Calculated properties

NaLiAl2Se4 (sodium lithium aluminum selenide) (space group C2221) | DFT (PBEsol) | volume of the conventional unit cell (32 atoms) 804.6 Å³
intermetallic Pd3AgAu4In4 (space group P3m1) | DFT (r2SCAN) | unit cell volume 216.0 Å³ | number of formula units Z 1 | volume per atom 18.00 Å³
Na4SiCN4 (space group C2/m) | DFT (PBEsol) | volume of the unit cell 284.4 Å³ | number of atoms in the cell 20
Hf3ZrSn2S4Se8 (space group Cm) | rev-vdW-DF2 | unit cell volume 876.9 Å³ | number of atoms in the cell 36 | volume per atom 24.36 Å³
CoNiF4 (cobalt nickel fluoride) (space group P21/c) | DFT (PBEsol) | unit cell volume (12 atoms) 133.0 Å³
InSiAs (space group Imm2) | r²SCAN+rVV10 | unit cell volume 301.2 Å³ | number of formula units Z 4
InClBr2 (space group Cm) | r²SCAN+D3(BJ) | conventional cell volume (16 atoms) 478.1 Å³
Sn2Pb3Se2Te3 (space group R3m) | r²SCAN+rVV10 | cell volume V (hexagonal axes) 931.4 Å³ | number of atoms in the cell 30
MgZnC2N4 (space group I212121) | PET-OMat-S (machine-learned potential) | unit cell volume 446.9 Å³ | number of formula units Z 4 | volume per atom 13.97 Å³
Mn4FeSb5 (manganese iron antimonide) (space group C2/c) | DFT (r2SCAN) | conventional cell volume (Z = 4) 841.6 Å³
NaSrNi2N2 (sodium strontium nickel nitride) (space group Pmmm) | DFT (r2SCAN) | cell volume V 95.94 Å³ | number of atoms in the cell 6
CaAgMgSi2 (calcium silver magnesium silicide) (space group I-4m2) | hybrid DFT (HSE06) | cell volume V (10 atoms) 199.6 Å³
intermetallic V3W (space group Fm-3m) | LDA+SOC | cell volume V 211.4 Å³ | number of atoms in the cell 16
TiSSe (space group P63mc) | vdW-DF-cx | unit cell volume (6 atoms) 123.0 Å³
stannite CZGSe (space group I-42m) | PET-OMat-S (machine-learned potential) | cell volume (16 atoms) 360.7 Å³ | volume per atom 22.54 Å³
hexagonal close-packed aluminum | DFT (PBEsol) | cell volume 32.63 Å³ | number of atoms in the cell 2 | volume per atom 16.31 Å³